DFT results

Q: What does r²SCAN with the coupling to phonons give for NaC6 (space group Pmmm, orthorhombic) (spin-orbit: if heavy)?
A: The Sommerfeld constant from r2SCAN with any spin-orbit coupling correction included is 8.34 mJ/(mol K²).

Q: What does Eliashberg theory (on r²SCAN's linear response, with PBEsol's spin-orbit correction) give for Hf3Te2 (space group I4/mmm, tetragonal)?
A: The Sommerfeld constant from r2SCAN with any spin-orbit coupling correction included is 5.85 mJ/(mol K²), the anisotropic Eliashberg T_c (r2SCAN, with any spin-orbit correction) is 0.3 K, the electron-phonon coupling parameter λ_el-ph is 0.37, the superconducting transition temperature from isotropic Eliashberg theory is 0.0 K, the λ_ep⟨(ħω)²⟩ in r²SCAN, including any correction for spin–orbit coupling is 43 meV² and the logarithmic moment ω_log of the Eliashberg spectral function at the r2SCAN level, after any spin-orbit correction is 8.7 meV.

Q: What does r²SCAN with the coupling to phonons give for MgTi4N5 (space group C2/m) (spin-orbit: if heavy)?
A: The Sommerfeld constant from r2SCAN with any spin-orbit coupling correction included is 15.18 mJ/(mol K²).

Q: What does Eliashberg theory (on r²SCAN's linear response, with PBEsol's spin-orbit correction) give for Zr3C2Bi (space group P6_3/mmc, hexagonal)?
A: The Sommerfeld constant from r2SCAN with any spin-orbit coupling correction included is 6.23 mJ/(mol K²), the anisotropic Eliashberg T_c (r2SCAN, with any spin-orbit correction) is 0.7 K, the electron-phonon coupling strength from r²SCAN with any correction for spin-orbit interaction is 0.42, the r2SCAN superconducting transition temperature from isotropic Eliashberg theory including any spin-orbit correction is 0.4 K, the intrinsic London penetration depth from r²SCAN, with any correction for spin-orbit coupling is 49 nm and the ξ_clean (r²SCAN, incl. spin-orbit coupling correction, if any) is 1630 nm.

Task: estimate the Eliashberg theory (on r²SCAN's linear response, with PBEsol's spin-orbit correction) result for AgSn2Se3 (space group Immm, orthorhombic).
Answer: Sommerfeld constant from r2SCAN with any spin-orbit coupling correction included 8.69 mJ/(mol K²), anisotropic Eliashberg T_c (r2SCAN, with any spin-orbit correction) 3.4 K, electron-phonon coupling parameter λ_el-ph 0.73, r2SCAN superconducting transition temperature from isotropic Eliashberg theory including any spin-orbit correction 3.1 K, spread of the SC gap Δ(k) over the FS (r2SCAN, incl. any SOC correction) 48 % and intrinsic London penetration depth from r²SCAN, with any correction for spin-orbit coupling 69 nm

Task: estimate the r²SCAN with the coupling to phonons result for YB (space group R-3m, rhombohedral).
Answer: Sommerfeld constant from r2SCAN with any spin-orbit coupling correction included 7.36 mJ/(mol K²)

Q: What does Eliashberg theory (on r²SCAN's linear response, with PBEsol's spin-orbit correction) give for SrIrP (space group P2_13, cubic)?
A: The Sommerfeld constant from r2SCAN with any spin-orbit coupling correction included is 1.91 mJ/(mol K²), the anisotropic Eliashberg T_c (r2SCAN, with any spin-orbit correction) is 0.0 K, the electron-phonon coupling parameter λ_el-ph is 0.26, the superconducting transition temperature from isotropic Eliashberg theory is 0.0 K, the λ_ep⟨(ħω)²⟩ in r²SCAN, including any correction for spin–orbit coupling is 170 meV² and the logarithmic moment ω_log of the Eliashberg spectral function at the r2SCAN level, after any spin-orbit correction is 17.5 meV.

Task: estimate the r²SCAN with the coupling to phonons result for Ba2Ni2Cu (space group Cmce).
Answer: Sommerfeld constant from r2SCAN with any spin-orbit coupling correction included 9.36 mJ/(mol K²)

Task: estimate the r²SCAN with the coupling to phonons result for Ca2BeSi3 (space group P6/mmm, hexagonal) (spin-orbit: if heavy).
Answer: Sommerfeld constant from r2SCAN with any spin-orbit coupling correction included 6.19 mJ/(mol K²)

Task: estimate the Eliashberg theory (on r²SCAN's linear response, with PBEsol's spin-orbit correction) result for Ca2HfN2 (space group P-3m1, trigonal).
Answer: Sommerfeld constant from r2SCAN with any spin-orbit coupling correction included 4.91 mJ/(mol K²), anisotropic Eliashberg T_c (r2SCAN, with any spin-orbit correction) 0.0 K, electron-phonon coupling parameter λ_el-ph 0.23, superconducting transition temperature from isotropic Eliashberg theory 0.0 K, λ_ep⟨(ħω)²⟩ in r²SCAN, including any correction for spin–orbit coupling 352 meV² and logarithmic moment ω_log of the Eliashberg spectral function at the r2SCAN level, after any spin-orbit correction 29.3 meV

Task: estimate the Eliashberg theory (on r²SCAN's linear response, with PBEsol's spin-orbit correction) result for La2PtGe (space group P2_1/m, monoclinic).
Answer: Sommerfeld constant from r2SCAN with any spin-orbit coupling correction included 3.73 mJ/(mol K²), anisotropic Eliashberg T_c (r2SCAN, with any spin-orbit correction) 0.0 K, electron-phonon coupling strength from r²SCAN with any correction for spin-orbit interaction 0.28, r2SCAN superconducting transition temperature from isotropic Eliashberg theory including any spin-orbit correction 0.0 K, λ⟨ω²⟩ 40.7 meV² and logarithmic moment ω_log of the Eliashberg spectral function at the r2SCAN level, after any spin-orbit correction 10.2 meV

Task: estimate the Eliashberg theory (on r²SCAN's linear response, with PBEsol's spin-orbit correction) result for LiSr2Tl3 (space group Cm).
Answer: Sommerfeld constant from r2SCAN with any spin-orbit coupling correction included 10.89 mJ/(mol K²), anisotropic Eliashberg T_c (r2SCAN, with any spin-orbit correction) 0.9 K, electron-phonon coupling parameter λ_el-ph 0.58, superconducting transition temperature from isotropic Eliashberg theory 0.8 K, intrinsic London penetration depth from r²SCAN, with any correction for spin-orbit coupling 90 nm and ξ_clean (r²SCAN, incl. spin-orbit coupling correction, if any) 434 nm

Q: What does r²SCAN with the coupling to phonons give for TiNi3Al2 (space group P-3m1, trigonal) (spin-orbit: if heavy)?
A: The Sommerfeld constant from r2SCAN with any spin-orbit coupling correction included is 4.97 mJ/(mol K²).

Q: What does r²SCAN with the coupling to phonons give for Sc3AlO (space group Pm-3m, cubic)?
A: The Sommerfeld constant from r2SCAN with any spin-orbit coupling correction included is 10.64 mJ/(mol K²).

Task: estimate the r²SCAN with the coupling to phonons result for YNiBe2 (space group R-3m) (spin-orbit: if heavy).
Answer: Sommerfeld constant from r2SCAN with any spin-orbit coupling correction included 6.44 mJ/(mol K²)

Q: What does r²SCAN with the coupling to phonons give for Sc3Zr3N4 (space group C2/m, monoclinic)?
A: The Sommerfeld constant from r2SCAN with any spin-orbit coupling correction included is 17.29 mJ/(mol K²).